Simulation summary

Pt4Mg4Sc5 [No. 87]; r2SCAN meta-GGA; average Bader volume of Sc 12.8 Å³; average Bader volume of Mg 7.2 Å³; average Bader volume of Pt 39.9 Å³
La2TlK3O6 [No. 12]; r2SCAN meta-GGA; average Bader volume of K 19.3 Å³; average Bader volume of Tl 17.6 Å³; average Bader volume of La 19.0 Å³; average Bader volume of O 16.4 Å³